{"compound": "ScSbSe3", "space_group": "P21/m", "method": "PET-OMAD-S (machine-learned potential)", "unit-cell volume (Z = 2) [Å³]": 267.2, "volume per atom [Å³]": 26.72}
{"compound": "CIN", "space_group": "Pmmn", "method": "HSE06+D3", "unit-cell volume [Å³]": 173.9, "number of formula units Z": 2}
{"compound": "NiFe5(PO4)6", "space_group": "P1", "method": "r2SCAN+U", "unit-cell volume [Å³]": 425.5, "number of atoms in the cell": 36}
{"compound": "YAlCO", "space_group": "P63mc", "method": "LDA", "unit-cell volume [Å³]": 102.5, "number of formula units Z": 2, "volume per atom [Å³]": 12.81}
{"compound": "Ga2AlNAs2", "space_group": "Cm", "method": "r²SCAN", "unit-cell volume [Å³]": 219.0, "number of formula units Z": 2, "volume per atom [Å³]": 18.25}
{"compound": "ThLa", "space_group": "Pm-3m", "method": "r2SCAN+SOC", "unit-cell volume [Å³]": 68.74, "number of atoms in the cell": 2}
{"compound": "BiScO4", "space_group": "P2/c", "method": "r2SCAN+rVV10", "unit-cell volume [Å³]": 150.0, "number of atoms in the cell": 12}
{"compound": "LaLuO3", "space_group": "P-6m2", "method": "SOGGA", "unit-cell volume (Z = 1) [Å³]": 97.66}
{"compound": "Ga3SbAs2", "space_group": "P3m1", "method": "AM05", "unit-cell volume [Å³]": 151.0, "number of formula units Z": 1}
{"compound": "Hf4SnC2As", "space_group": "P-6m2", "method": "LDA", "unit-cell volume [Å³]": 127.1, "number of atoms in the cell": 8, "volume per atom [Å³]": 15.89}
{"compound": "(SCl2)(Br2)", "space_group": "P2/c", "method": "r2SCAN+rVV10", "unit-cell volume (Z = 2) [Å³]": 290.4}
{"compound": "Mg3S2Te", "space_group": "P63mc", "method": "r²SCAN", "unit-cell volume [Å³]": 310.9, "number of atoms in the cell": 12}
{"compound": "CdHgZn2SeS3", "space_group": "Pm", "method": "GGA-PBEsol", "unit-cell volume [Å³]": 182.1, "number of formula units Z": 1}
{"compound": "CaAuP", "space_group": "F-43m", "method": "PET-OMAD-S (machine-learned potential)", "unit-cell volume (Z = 4) [Å³]": 256.6, "volume per atom [Å³]": 21.38}
{"compound": "Sr2BiNbO6", "space_group": "P4/mmm", "method": "SevenNet-0 (machine-learned potential)", "unit-cell volume (10 atoms) [Å³]": 156.1}
{"compound": "Ti6C5S", "space_group": "C2/m", "method": "CHGNet 0.3.0 (machine-learned potential)", "unit-cell volume [Å³]": 265.2, "number of atoms in the cell": 24}
{"compound": "Zr2Sn2PtS10", "space_group": "P-3m1", "method": "vdW-DF-cx", "unit-cell volume [Å³]": 321.7, "number of formula units Z": 1, "volume per atom [Å³]": 21.44}
{"compound": "ZrTi3N4", "space_group": "Cmmm", "method": "GGA-PBE", "unit-cell volume [Å³]": 164.1, "number of atoms in the cell": 16}
{"compound": "Sr2Bi2O2Te3", "space_group": "C2/m", "method": "HSE", "unit-cell volume [Å³]": 513.4, "number of formula units Z": 2}
{"compound": "Cr6O", "space_group": "P-31m", "method": "r2SCAN-L", "unit-cell volume [Å³]": 75.49, "number of atoms in the cell": 7, "volume per atom [Å³]": 10.78}
{"compound": "LiPbAlF6", "space_group": "P6322", "method": "r²SCAN", "unit-cell volume [Å³]": 233.5, "number of formula units Z": 2}
{"compound": "Mn2CrTaO6", "space_group": "R3", "method": "r²SCAN", "unit-cell volume (hexagonal axes, Z = 3) [Å³]": 325.2, "volume per atom [Å³]": 10.84}
{"compound": "wurtzite magnesium telluride", "space_group": "P63mc", "method": "SevenNet-l3i5 (machine-learned potential)", "unit-cell volume (4 atoms) [Å³]": 138.1}
{"compound": "CsTiO6Br", "space_group": "P312", "method": "LDA", "unit-cell volume [Å³]": 142.9, "number of atoms in the cell": 9}
{"compound": "Sr4In2Cu6Sn3Ge5", "space_group": "Fmm2", "method": "PET-MAD-S 1.6 (machine-learned potential)", "unit-cell volume (80 atoms) [Å³]": 1683}
{"compound": "YAgSe2", "space_group": "P-3m1", "method": "r2SCAN+D3(BJ)-ATM", "unit-cell volume [Å³]": 95.02, "number of formula units Z": 1}
{"compound": "BaMg2P2", "space_group": "P-3m1", "method": "MACE-MPA-0+D3(BJ) (machine-learned potential)", "unit-cell volume [Å³]": 120.4, "number of formula units Z": 1}
{"compound": "HfSnS4", "space_group": "Cmmm", "method": "GGA-PBEsol", "unit-cell volume (Z = 2) [Å³]": 272.0, "volume per atom [Å³]": 22.66}
{"compound": "La2SiN2S2", "space_group": "C2/c", "method": "r2SCAN+rVV10", "unit-cell volume (Z = 8) [Å³]": 1133}
{"compound": "Ca3SiN3", "space_group": "R-3", "method": "PET-OMAD-S (machine-learned potential)", "unit-cell volume (hexagonal axes) [Å³]": 634.9, "number of formula units Z": 6}
{"compound": "C18Br6", "space_group": "Fdd2", "method": "LDA", "unit-cell volume [Å³]": 3454, "number of atoms in the cell": 192}
{"compound": "Li2Co12Ni7", "space_group": "P2/m", "method": "r²SCAN", "unit-cell volume [Å³]": 451.1, "number of formula units Z": 2, "volume per atom [Å³]": 10.74}